DFT results

When CuAgGa2Se4 (I-4) is calculated with PBEsol, the isotropically averaged linear thermal expansion coefficient (TEC) at room temperature is 6.720 10⁻⁶/K, the Grüneisen γ(300 K) is 0.767, the constant-pressure heat capacity (Cp) at room temperature is 190.64 J/(mol K) and the entropy at 298.15 K is 307.60 J/(mol K). When Fe6Ga5 (C2/m) is calculated with r2SCAN, the energy above the ground-state hull is 10 meV per atom, the E_coh is 3.94 eV atom⁻¹, the density of states at the Fermi level is 0.41 per eV per atom, the unrenormalized Sommerfeld coefficient γ0 is 10.6 mJ/(mol K²) and the crystallographic density Dx is 7.85 g cm⁻³. When Rh5Sn3 (Pbam, No. 55) is calculated with r2SCAN, the energy above the ground-state hull is 4 meV per atom, the E_coh is 5.02 eV atom⁻¹, the density of states at the Fermi level is 0.69 per eV per atom, the unrenormalized Sommerfeld coefficient γ0 is 13.04 mJ/(mol K²), the crystallographic density Dx is 11.31 g cm⁻³ and the DFT+SOC formation energy is -0.393 eV atom⁻¹. When SrLaFe2O6 (R32, No. 155) is calculated with r²SCAN+U, the energy above the ground-state hull is 13 meV per atom, the density of states at the Fermi level is 0.10 per eV per atom, the unrenormalized Sommerfeld coefficient γ0 is 2.5 mJ/(mol K²) and the crystallographic density Dx is 6.11 g cm⁻³. We ran r²SCAN+rVV10 on silicon-carbon-nitrogen-hydrogen glass (23 at.% Si, 20 at.% C, 31 at.% N and 26 at.% H, mass density 2.621 g cm⁻³) (remark: a learned potential made the glass) and found that its vibrational entropy at 300 K is 0.950 k_B per atom and its zero-point energy is 172 meV per atom. We ran r2SCAN on Zn3BeSe4 (I-42m, No. 121) and found that its molar heat capacity at constant volume at 50 K is 56.0 J/(mol K), its molar heat capacity at constant volume at 100 K is 117.6 J/(mol K), its molar heat capacity at constant volume at 200 K is 166.4 J/(mol K), its molar heat capacity at constant volume at 298 K is 182.4 J/(mol K), its molar heat capacity at constant volume at 600 K is 195.2 J/(mol K) and its molar heat capacity at constant volume at 1000 K is 197.6 J/(mol K). We ran r2SCAN on Sr2Au6ZnSn (C2/m, No. 12) and found that its energy above the ground-state hull is 87 meV per atom, its E_coh is 3.39 eV atom⁻¹, its density of states at the Fermi level is 0.30 per eV per atom, its unrenormalized Sommerfeld coefficient γ0 is 7.0 mJ/(mol K²), its crystallographic density Dx is 10.64 g cm⁻³ and its DFT+SOC formation energy is -0.500 eV atom⁻¹. When Zn0.53Al0.24In0.23O1.24 glass is calculated with r²SCAN+rVV10 (remark: a learned potential made the glass), the vibrational entropy at 300 K is 2.53 k_B per atom and the zero-point energy is 66.6 meV per atom.